Calculated properties

r2SCAN run on SrBON [P21/c] finished: elastic tensor component C11 = 147 GPa, elastic tensor component C12 = 64.6 GPa, elastic tensor component C13 = 74.0 GPa, elastic tensor component C22 = 214 GPa, elastic tensor component C23 = 45.9 GPa, elastic tensor component C33 = 106 GPa
r2SCAN+rVV10 run on C14H4N2O8Pb2 [C2/c] finished: elastic tensor component C11 = 34.4 GPa, elastic tensor component C12 = 28.0 GPa, elastic tensor component C13 = 14.5 GPa, elastic tensor component C22 = 40.7 GPa, elastic tensor component C23 = 21.8 GPa, elastic tensor component C33 = 34.7 GPa
r2SCAN run on Na5Nd4Si4O16F [I-4] finished: ε_∞ = 3.00, ε_ionic = 9.29, index of refraction = 1.73, Δn = 0.011, normal-incidence reflectance below the band gap = 0.072, electronic polarizability = 37.2 Å³ per formula unit
PBEsol run on CsLi2Sb(100) slab [Pmmn], t_film = 4.8 Å finished: VBM depth below vacuum = 2.79 eV
r2SCAN+rVV10 run on Cu(HSeO3)2·2H2O [P21/c] finished: phonon contribution to the Helmholtz free energy (T = 50 K) = 153 meV atom⁻¹, phonon contribution to the Helmholtz free energy (T = 100 K) = 152 meV atom⁻¹, phonon contribution to the Helmholtz free energy (T = 200 K) = 144 meV atom⁻¹, phonon contribution to the Helmholtz free energy (T = 298 K) = 130 meV atom⁻¹, phonon contribution to the Helmholtz free energy (T = 600 K) = 60 meV atom⁻¹, phonon contribution to the Helmholtz free energy (T = 1000 K) = -78 meV atom⁻¹
PBEsol run on GeSn4C [Cm], at 3 GPa finished: lowest zone-center optical phonon frequency (negative if imaginary) = 15.61 cm^-1
LAK run on CaSn2Sb [P4/mmm] (remark: doubtful: it includes the strain energy of another functional's geometry) finished: enthalpy of formation = -0.21 eV per atom
r2SCAN+rVV10 run on YbAl2Cl8 [I41/acd] finished: elastic tensor component C11 = 20.9 GPa, elastic tensor component C12 = 16.3 GPa, elastic tensor component C13 = 11.9 GPa, elastic tensor component C33 = 22.0 GPa, elastic tensor component C44 = 3.1 GPa, elastic tensor component C66 = 1.3 GPa
r2SCAN+rVV10 run on Tl3Tb2YS6 [C2/m] finished: effective hole mass along the ab-plane normal = 0.20 m_0, hole effective mass along b = 0.59 m_0, hole eff. mass (a direction) = 0.59 m_0
r2SCAN run on Y6NS5 [C2/m] finished: yttrium 4d density of states at the Fermi energy per eV per yttrium atom = 0.59, nitrogen 2p density of states at the Fermi energy per eV per nitrogen atom = 0.054, sulfur 3p density of states at the Fermi energy per eV per sulfur atom = 0.064
LDA run on LiAlS2 [I-42d] finished: elastic tensor component C33 = 69.22 GPa, elastic tensor component C44 = 35.82 GPa, ν_H = 0.309, v_L (polycrystal) = 6.241 km s⁻¹, polycrystalline transverse sound velocity = 3.282 km s⁻¹, Debye temperature from elastic wave velocities = 409.2 K
r2SCAN run on HfRh6As4 [P-6m2] finished: hafnium 5d density of states at the Fermi energy per eV per hafnium atom = 0.51, rhodium 4d density of states at the Fermi energy per eV per rhodium atom = 0.59, arsenic 4s density of states at the Fermi energy per eV per arsenic atom = 0.032, arsenic 4p density of states at the Fermi energy per eV per arsenic atom = 0.23
r2SCAN shifted to the HSE06 gap run on Rb3MnH8 [P63mc] finished: refractive index in the long-wavelength limit = 1.69, ε_∞ = 2.85, n(589 nm) = 1.73, long-wavelength refractive-index anisotropy = 0.005, birefringence at a wavelength of 589 nm = 0.004, V_d = 26
r2SCAN run on Ac3Al2RhO9 [P-3m1], neutral O vacancy, site 6i at 0.17 0.83 0.18, O-rich finished: formation energy before relaxation = 5.17 eV, Δμ_tot = 0.0 μ_B
r2SCAN+rVV10 run on CsSb4O6Br [P6/mmm] finished: electron density-of-states effective mass = 1.5 m_0, N_c at 300 K = 4.5e+19 cm^-3, energy separation to the next conduction band = 1.43 eV, hole effective mass m_p* = 1.4 m_0, hole DOS effective mass = 4.2 m_0, VB effective density of states at 300 K = 2.2e+20 cm^-3
r2SCAN run on ScHf2TiN4 [P2/m] finished: ħω_p = 5.09 eV, r.m.s. Fermi speed = 5.98 ×10⁵ m/s, ρλ = 12.4 ×10⁻¹⁶ Ω m², minimum plasma frequency = 4.29 eV, maximum plasma frequency = 5.60 eV, product of resistivity and electron mean free path along the most favourable axis = 11.1 ×10⁻¹⁶ Ω m²